## Ba2Cu2S3 [C2/m], p-type carriers
r2SCAN + spin-orbit coupling results
remark: The undoped crystal's own electrons and holes change the coefficient by 10 μV/K or more up to 10¹⁸ per cm³ at 600 K and up to 10¹⁹ at 900 K, and the second set's often at heavier doping and lower temperature too. Those values, of which some even have their sign reversed, hang on the gap, and on giving electrons and holes the same relaxation time. r2SCAN usually makes a gap too narrow. HSE06 gives these bands a gap of 1.49 eV
Seebeck coefficient at 900 K (doping 1e+18 per cm³): -170 μV/K
Seebeck coefficient at 900 K (doping 1e+19 per cm³): 368 μV/K
Seebeck coefficient at 900 K (doping 1e+20 per cm³): 348 μV/K
Seebeck coefficient at 900 K (doping 1e+21 per cm³): 167 μV/K

## Hg2SeS [I-42d], p-type carriers
r2SCAN + spin-orbit coupling results
remark: The undoped crystal's own electrons and holes change the coefficient by 10 μV/K or more up to 10¹⁹ per cm³ at 300 K, up to 10²⁰ at 600 K and up to 10²⁰ at 900 K, and the second set's often at heavier doping and lower temperature too. Those values, of which some even have their sign reversed, hang on the gap, and on giving electrons and holes the same relaxation time. r2SCAN can close a real gap. HSE06 gives these bands a gap of 0.01 eV
Seebeck coefficient at 900 K (doping 1e+18 per cm³): -28 μV/K
Seebeck coefficient at 900 K (doping 1e+19 per cm³): -2 μV/K
Seebeck coefficient at 900 K (doping 1e+20 per cm³): 179 μV/K
Seebeck coefficient at 900 K (doping 1e+21 per cm³): 131 μV/K

## Ag2HgSiTe2Se2 [C2], electrons
HSE06 + spin-orbit coupling results
Seebeck coefficient at 900 K (doping 1e+18 per cm³): -439 μV/K
Seebeck coefficient at 900 K (doping 1e+19 per cm³): -265 μV/K
Seebeck coefficient at 900 K (doping 1e+20 per cm³): -152 μV/K

## SiP2O7 [P21/c], holes
r2SCAN + spin-orbit coupling results
Seebeck coefficient at 900 K (doping 1e+18 per cm³): 776 μV/K
Seebeck coefficient at 900 K (doping 1e+19 per cm³): 578 μV/K
Seebeck coefficient at 900 K (doping 1e+20 per cm³): 380 μV/K
Seebeck coefficient at 900 K (doping 1e+21 per cm³): 188 μV/K